DFT results

1. triclinic RbVO2(IO3)2 (P-1), calculated at 300 K: DFT-r2SCAN median free path (heat carriers) 5.9 nm, median speed (heat carriers) 1.6 km/s, median lifetime (heat carriers) 4.0 ps
2. monoclinic BaFe2(P2O7)2 (C2/c), calculated at 600 K: r2SCAN+U median free path (heat carriers) 1.5 nm, median speed (heat carriers) 2.0 km/s, median lifetime (heat carriers) 0.86 ps
3. tetragonal Zr9S2 (I41/amd), calculated at 600 K: DFT-r2SCAN median free path (heat carriers) 29 nm, median speed (heat carriers) 2.8 km/s, median lifetime (heat carriers) 9.6 ps
4. orthorhombic Gd3GaO6 (Cmc21), calculated at 600 K: DFT-r2SCAN median free path (heat carriers) 28 nm, median speed (heat carriers) 2.6 km/s, median lifetime (heat carriers) 8.7 ps
5. La2Fe2O3S2 (I4/mmm), at 300 K: DFT-r2SCAN median free path (heat carriers) 7.0 nm, median speed (heat carriers) 2.7 km/s, median lifetime (heat carriers) 3.1 ps
6. orthorhombic perovskite terbium scandate, calculated at 600 K: DFT-r2SCAN median free path (heat carriers) 14 nm, median speed (heat carriers) 3.1 km/s, median lifetime (heat carriers) 4.4 ps
7. rhombohedral CrHf3Se8 (R-3m), calculated at 600 K: r2SCAN+rVV10 median free path (heat carriers) 39 nm, median speed (heat carriers) 2.1 km/s, median lifetime (heat carriers) 15 ps
8. LaAgMgTe3 (P21/m), at 300 K: r2SCAN+rVV10 median free path (heat carriers) 13 nm, median speed (heat carriers) 1.5 km/s, median lifetime (heat carriers) 8.2 ps
9. Er3CrS6 (Pnnm), at 600 K: DFT-r2SCAN median free path (heat carriers) 10 nm, median speed (heat carriers) 2.3 km/s, median lifetime (heat carriers) 4.6 ps
10. orthorhombic Na3BeAlSi2O8 (P21212), calculated at 600 K: DFT-r2SCAN median free path (heat carriers) 22 nm, median speed (heat carriers) 3.8 km/s, median lifetime (heat carriers) 4.2 ps
11. orthorhombic Na2AuSb (Cmcm), calculated at 300 K: r2SCAN+rVV10 median free path (heat carriers) 15 nm, median speed (heat carriers) 1.4 km/s, median lifetime (heat carriers) 11 ps
12. monoclinic Na2Cr2TiS6 (C2/m), calculated at 300 K: DFT-r2SCAN median free path (heat carriers) 16 nm, median speed (heat carriers) 3.0 km/s, median lifetime (heat carriers) 5.1 ps
13. hexagonal perovskite Ba5Nb4O15, calculated at 600 K: DFT-r2SCAN median free path (heat carriers) 9.2 nm, median speed (heat carriers) 2.6 km/s, median lifetime (heat carriers) 3.0 ps
14. monoclinic Ba3Si4P6 (P21/m), calculated at 300 K: DFT-r2SCAN median free path (heat carriers) 9.8 nm, median speed (heat carriers) 2.3 km/s, median lifetime (heat carriers) 4.8 ps
15. pyrochlore Hg2Ni2OF6, calculated at 300 K: r2SCAN+U median free path (heat carriers) 27 nm, median speed (heat carriers) 1.8 km/s, median lifetime (heat carriers) 15 ps
16. tetragonal CuMg14AlO16 (P4/mmm), calculated at 300 K: DFT-r2SCAN median free path (heat carriers) 87 nm, median speed (heat carriers) 5.2 km/s, median lifetime (heat carriers) 22 ps
17. orthorhombic Hf3AlN (Cmcm), calculated at 600 K: DFT-r2SCAN median free path (heat carriers) 33 nm, median speed (heat carriers) 2.0 km/s, median lifetime (heat carriers) 19 ps
18. monoclinic Rh2Al9 (P21/c), calculated at 600 K: DFT-r2SCAN median free path (heat carriers) 12 nm, median speed (heat carriers) 3.8 km/s, median lifetime (heat carriers) 2.6 ps
19. orthorhombic SrGa4O7 (Pmn21), calculated at 300 K: DFT-r2SCAN median free path (heat carriers) 2.0 nm, median speed (heat carriers) 1.7 km/s, median lifetime (heat carriers) 1.4 ps
20. CaLa2Te4 (I-42d), at 300 K: r2SCAN+rVV10 median free path (heat carriers) 9.0 nm, median speed (heat carriers) 1.8 km/s, median lifetime (heat carriers) 5.1 ps
21. monoclinic Mn2VSe6 (C2/m), calculated at 300 K: r2SCAN+rVV10 median free path (heat carriers) 37 nm, median speed (heat carriers) 2.2 km/s, median lifetime (heat carriers) 15 ps
22. monoclinic CrSnSe3 (P21/m), calculated at 300 K: r2SCAN+rVV10 median free path (heat carriers) 60 nm, median speed (heat carriers) 2.1 km/s, median lifetime (heat carriers) 22 ps
23. orthorhombic LuFeO3 (Pnma), calculated at 600 K: r2SCAN+U median free path (heat carriers) 19 nm, median speed (heat carriers) 2.9 km/s, median lifetime (heat carriers) 4.9 ps
24. BaCaAgBi (F-43m), at 300 K: r2SCAN+rVV10 median free path (heat carriers) 9.0 nm, median speed (heat carriers) 1.4 km/s, median lifetime (heat carriers) 6.3 ps